First-principles data

SOGGA11 run on Hf3Cu2 [I4/mmm], at 4 GPa finished: density of states N(E) averaged over approximately E_F ± 0.2 eV = 0.787 states/eV per atom
vdW-DF run on SrCd5Bi4 [P-3m1], +0.5% uniaxial strain along [11-20] finished: density of states N(E) averaged over approximately E_F ± 0.2 eV = 0.269 states/eV per atom
PBEsol run on AuCu [Pm-3m, cubic] finished: density of states N(E) averaged over approximately E_F ± 0.2 eV = 0.300 states/eV per atom, average band velocity magnitude at E_F = 10.91 10⁵ m/s, single-crystal elastic constant C11 = 165.3 GPa, single-crystal elastic constant C12 = 172.1 GPa, single-crystal elastic constant C44 = 86.05 GPa
r²SCAN run on Ti6C2N (101) surface [P4_2/mnm, tetragonal], 8.7 Å thin film finished: density of states N(E) averaged over approximately E_F ± 0.2 eV = 0.675 states/eV per atom
r²SCAN run on Co2NiCu [R3m, rhombohedral] finished: density of states N(E) averaged over approximately E_F ± 0.2 eV = 0.786 states/eV per atom, average band velocity magnitude at E_F = 3.641 10⁵ m/s, electron spin polarization in an energy window around E_F = -65.03 %, maximum local spin moment = 1.900 Bohr magnetons
HSE06 run on Y3RhGa3Si2 [P-62m] finished: density of states N(E) averaged over approximately E_F ± 0.2 eV = 0.196 states/eV per atom
r²SCAN-L run on FeCo8 [I4/mmm, tetragonal], under uniaxial strain of +2% in the [100] direction finished: density of states N(E) averaged over approximately E_F ± 0.2 eV = 0.948 states/eV per atom, electron spin polarization in an energy window around E_F = -71.62 %, maximum local spin moment = 2.656 Bohr magnetons
PBEsol run on A15 Nb3Pt [Pm-3n, cubic] finished: density of states N(E) averaged over approximately E_F ± 0.2 eV = 1.264 states/eV per atom, Hill shear modulus = 89.17 GPa, E_Hill = 236.3 GPa, single-crystal elastic constant C11 = 410.1 GPa, single-crystal elastic constant C12 = 132.1 GPa, single-crystal elastic constant C44 = 65.73 GPa